Calculated properties

- Co$_{6}$BGa$_{2}$ (space group P-62m), magnetic moments reversed on every other (0001) plane: LDA (remark: doubtful: it includes the strain energy of another functional's geometry) relative energy (reference: run with ferromagnetic initial moments) 27.29 meV per Co atom